Calculated properties

compound & symmetry & method & remark & position of the strongest Raman peak (HSE06) [cm-1] \\
\hline
KCdScTe3 & Cmcm & HSE06 & with a line 75% as strong at 75 cm⁻¹ & 134 \\